Q: What does r2SCAN give for TiYSbO<sub>6</sub> [P312]?
A: The rms displacement at 298 K (O, c) is 0.080 Å and the rms displacement at 298 K (O, perpendicular to c) is 0.076 Å.

Q: What does r2SCAN give for V<sub>2</sub>TiSe<sub>4</sub> [C2/m]?
A: The rms displacement at 298 K (Ti, a) is 0.084 Å, the rms displacement at 298 K (Ti, b) is 0.089 Å, the rms displacement at 298 K (Ti, c) is 0.081 Å, the rms displacement at 298 K (V, a) is 0.086 Å, the rms displacement at 298 K (V, b) is 0.081 Å and the rms displacement at 298 K (V, c) is 0.091 Å.

Q: What does r²SCAN+rVV10 give for SnCa<sub>2</sub>Se<sub>3</sub> [P-3m1]?
A: The rms displacement at 298 K (Ca, c) is 0.101 Å, the rms displacement at 298 K (Ca, perpendicular to c) is 0.095 Å, the rms displacement at 298 K (Sn, c) is 0.139 Å, the rms displacement at 298 K (Sn, perpendicular to c) is 0.123 Å, the rms displacement at 298 K (Se, c) is 0.097 Å and the rms displacement at 298 K (Se, perpendicular to c) is 0.095 Å.

Q: What does r²SCAN+U give for WInO<sub>2</sub> [C2/m]?
A: The rms displacement at 298 K (O, a) is 0.097 Å, the rms displacement at 298 K (O, b) is 0.089 Å and the rms displacement at 298 K (O, c) is 0.081 Å.

Q: What does r²SCAN+rVV10 give for BiIn [P4/nmm]?
A: The rms displacement at 298 K (In, c) is 0.159 Å, the rms displacement at 298 K (In, perpendicular to c) is 0.137 Å, the rms displacement at 298 K (Bi, c) is 0.133 Å and the rms displacement at 298 K (Bi, perpendicular to c) is 0.148 Å.

Task: estimate the r2SCAN result for Fe<sub>2</sub>Sr<sub>2</sub>OS<sub>2</sub>F<sub>2</sub> [I4/mmm].
Answer: rms displacement at 298 K (Sr, c) 0.097 Å, rms displacement at 298 K (Sr, perpendicular to c) 0.086 Å, rms displacement at 298 K (Fe, c) 0.115 Å, rms displacement at 298 K (Fe, perpendicular to c) 0.092 Å, rms displacement at 298 K (O, c) 0.159 Å and rms displacement at 298 K (O, perpendicular to c) 0.075 Å

Q: What does r²SCAN+rVV10 give for FeRbS<sub>2</sub> [C2/c]?
A: The rms displacement at 298 K (Rb, a) is 0.149 Å, the rms displacement at 298 K (Rb, b) is 0.152 Å, the rms displacement at 298 K (Rb, c) is 0.151 Å, the rms displacement at 298 K (Fe, a) is 0.118 Å, the rms displacement at 298 K (Fe, b) is 0.129 Å and the rms displacement at 298 K (Fe, c) is 0.096 Å.

Q: What does r2SCAN give for orthorhombic GaNdO<sub>3</sub>?
A: The rms displacement at 298 K (Nd, a) is 0.069 Å, the rms displacement at 298 K (Nd, b) is 0.065 Å, the rms displacement at 298 K (Nd, c) is 0.067 Å, the rms displacement at 298 K (Ga, a) is 0.060 Å, the rms displacement at 298 K (Ga, b) is 0.058 Å and the rms displacement at 298 K (Ga, c) is 0.059 Å.

Q: What does r²SCAN+rVV10 give for Sr<sub>5</sub>SeS<sub>4</sub> [C2/m]?
A: The rms displacement at 298 K (Sr, a) is 0.091 Å, the rms displacement at 298 K (Sr, b) is 0.090 Å, the rms displacement at 298 K (Sr, c) is 0.091 Å, the rms displacement at 298 K (Se, a) is 0.090 Å, the rms displacement at 298 K (Se, b) is 0.091 Å and the rms displacement at 298 K (Se, c) is 0.090 Å.

Q: What does r²SCAN+rVV10 give for TiMn<sub>2</sub>Te<sub>6</sub> [C2/m]?
A: The rms displacement at 298 K (Te, a) is 0.127 Å, the rms displacement at 298 K (Te, b) is 0.118 Å and the rms displacement at 298 K (Te, c) is 0.126 Å.

Q: What does r2SCAN give for FeAs2 [Pnnm]?
A: The rms displacement at 298 K (Fe, a) is 0.054 Å, the rms displacement at 298 K (Fe, b) is 0.053 Å, the rms displacement at 298 K (Fe, c) is 0.053 Å, the rms displacement at 298 K (As, a) is 0.056 Å, the rms displacement at 298 K (As, b) is 0.058 Å and the rms displacement at 298 K (As, c) is 0.062 Å.

Task: estimate the r2SCAN result for PtPdS<sub>2</sub> [Pmna].
Answer: rms displacement at 298 K (Pd, a) 0.069 Å, rms displacement at 298 K (Pd, b) 0.091 Å, rms displacement at 298 K (Pd, c) 0.091 Å, rms displacement at 298 K (Pt, a) 0.067 Å, rms displacement at 298 K (Pt, b) 0.083 Å and rms displacement at 298 K (Pt, c) 0.082 Å

Q: What does r²SCAN+rVV10 give for CuMn2InSe4 [I-42m]?
A: The rms displacement at 298 K (Se, c) is 0.117 Å and the rms displacement at 298 K (Se, perpendicular to c) is 0.116 Å.

Q: What does r2SCAN give for KBC<sub>4</sub>N<sub>4</sub> [I4<sub>1</sub>/a]?
A: The rms displacement at 298 K (N, c) is 0.212 Å and the rms displacement at 298 K (N, perpendicular to c) is 0.199 Å.

Task: estimate the r2SCAN result for NiVSi [Pnma].
Answer: rms displacement at 298 K (V, a) 0.061 Å, rms displacement at 298 K (V, b) 0.070 Å, rms displacement at 298 K (V, c) 0.064 Å, rms displacement at 298 K (Ni, a) 0.063 Å, rms displacement at 298 K (Ni, b) 0.062 Å and rms displacement at 298 K (Ni, c) 0.060 Å

Q: What does r2SCAN give for MgCO3 [P321]?
A: The rms displacement at 298 K (Mg, c) is 0.082 Å, the rms displacement at 298 K (Mg, perpendicular to c) is 0.076 Å, the rms displacement at 298 K (C, c) is 0.075 Å, the rms displacement at 298 K (C, perpendicular to c) is 0.069 Å, the rms displacement at 298 K (O, c) is 0.096 Å and the rms displacement at 298 K (O, perpendicular to c) is 0.077 Å.

Task: estimate the r2SCAN result for zircon VErO<sub>4</sub>.
Answer: rms displacement at 298 K (Er, c) 0.063 Å, rms displacement at 298 K (Er, perpendicular to c) 0.069 Å, rms displacement at 298 K (V, c) 0.058 Å, rms displacement at 298 K (V, perpendicular to c) 0.068 Å, rms displacement at 298 K (O, c) 0.085 Å and rms displacement at 298 K (O, perpendicular to c) 0.098 Å

Q: What does r²SCAN+rVV10 give for Cd<sub>3</sub>TeS<sub>2</sub> [Fdd2]?
A: The rms displacement at 298 K (S, a) is 0.129 Å, the rms displacement at 298 K (S, b) is 0.122 Å and the rms displacement at 298 K (S, c) is 0.123 Å.

Q: What does r2SCAN give for RbHf2(PO4)3 [R-3c]?
A: The rms displacement at 298 K (O, c) is 0.106 Å and the rms displacement at 298 K (O, perpendicular to c) is 0.113 Å.

Task: estimate the r²SCAN+rVV10 result for SnSrTe<sub>2</sub> [R-3m].
Answer: rms displacement at 298 K (Sr, c) 0.115 Å, rms displacement at 298 K (Sr, perpendicular to c) 0.110 Å, rms displacement at 298 K (Sn, c) 0.135 Å, rms displacement at 298 K (Sn, perpendicular to c) 0.139 Å, rms displacement at 298 K (Te, c) 0.106 Å and rms displacement at 298 K (Te, perpendicular to c) 0.111 Å

Q: What does r²SCAN+U give for FeAgO<sub>2</sub> [C2/c]?
A: The rms displacement at 298 K (O, a) is 0.079 Å, the rms displacement at 298 K (O, b) is 0.079 Å and the rms displacement at 298 K (O, c) is 0.081 Å.

Q: What does r2SCAN give for Mg3(BO3)(OH)3 [P63/m]?
A: The rms displacement at 298 K (Mg, c) is 0.074 Å, the rms displacement at 298 K (Mg, perpendicular to c) is 0.074 Å, the rms displacement at 298 K (H, c) is 0.194 Å, the rms displacement at 298 K (H, perpendicular to c) is 0.155 Å, the rms displacement at 298 K (B, c) is 0.072 Å and the rms displacement at 298 K (B, perpendicular to c) is 0.064 Å.

Task: estimate the r2SCAN result for SrVHTeO6 [P21/c].
Answer: rms displacement at 298 K (O, a) 0.124 Å, rms displacement at 298 K (O, b) 0.115 Å and rms displacement at 298 K (O, c) 0.127 Å

Task: estimate the r2SCAN result for Pd<sub>2</sub>O<sub>2</sub>F<sub>3</sub> [C2/c].
Answer: rms displacement at 298 K (F, a) 0.103 Å, rms displacement at 298 K (F, b) 0.098 Å and rms displacement at 298 K (F, c) 0.102 Å

Task: estimate the r2SCAN result for LiAlPO<sub>5</sub>H [P-1].
Answer: rms displacement at 298 K (O, a) 0.072 Å, rms displacement at 298 K (O, b) 0.074 Å and rms displacement at 298 K (O, c) 0.077 Å

Task: estimate the r²SCAN+rVV10 result for Sr<sub>5</sub>Sb<sub>3</sub>F [I4/mcm].
Answer: rms displacement at 298 K (Sr, c) 0.121 Å, rms displacement at 298 K (Sr, perpendicular to c) 0.119 Å, rms displacement at 298 K (Sb, c) 0.109 Å, rms displacement at 298 K (Sb, perpendicular to c) 0.104 Å, rms displacement at 298 K (F, c) 0.098 Å and rms displacement at 298 K (F, perpendicular to c) 0.116 Å

Task: estimate the r2SCAN result for VCaOS<sub>2</sub> [C2/m].
Answer: rms displacement at 298 K (Ca, a) 0.106 Å, rms displacement at 298 K (Ca, b) 0.081 Å, rms displacement at 298 K (Ca, c) 0.093 Å, rms displacement at 298 K (V, a) 0.104 Å, rms displacement at 298 K (V, b) 0.100 Å and rms displacement at 298 K (V, c) 0.107 Å

Q: What does r2SCAN give for Sr<sub>6</sub>YScB<sub>6</sub>O<sub>18</sub> [R-3]?
A: The rms displacement at 298 K (B, c) is 0.076 Å, the rms displacement at 298 K (B, perpendicular to c) is 0.079 Å, the rms displacement at 298 K (O, c) is 0.089 Å and the rms displacement at 298 K (O, perpendicular to c) is 0.099 Å.

Q: What does r²SCAN+rVV10 give for Zr2Se3S [Pmn21]?
A: The rms displacement at 298 K (Zr, a) is 0.083 Å, the rms displacement at 298 K (Zr, b) is 0.087 Å, the rms displacement at 298 K (Zr, c) is 0.126 Å, the rms displacement at 298 K (Se, a) is 0.088 Å, the rms displacement at 298 K (Se, b) is 0.095 Å and the rms displacement at 298 K (Se, c) is 0.095 Å.

Q: What does r²SCAN+U give for Fe2(SeO3)3 [P63/m]?
A: The rms displacement at 298 K (Fe, c) is 0.080 Å, the rms displacement at 298 K (Fe, perpendicular to c) is 0.139 Å, the rms displacement at 298 K (Se, c) is 0.091 Å, the rms displacement at 298 K (Se, perpendicular to c) is 0.127 Å, the rms displacement at 298 K (O, c) is 0.111 Å and the rms displacement at 298 K (O, perpendicular to c) is 0.149 Å.

Task: estimate the r2SCAN result for AgBaF<sub>4</sub> [I4/mcm].
Answer: rms displacement at 298 K (Ag, c) 0.096 Å, rms displacement at 298 K (Ag, perpendicular to c) 0.125 Å, rms displacement at 298 K (Ba, c) 0.116 Å, rms displacement at 298 K (Ba, perpendicular to c) 0.102 Å, rms displacement at 298 K (F, c) 0.170 Å and rms displacement at 298 K (F, perpendicular to c) 0.161 Å

Q: What does r2SCAN give for BeZnSi<sub>2</sub>N<sub>4</sub> [I-4]?
A: The rms displacement at 298 K (N, c) is 0.057 Å and the rms displacement at 298 K (N, perpendicular to c) is 0.056 Å.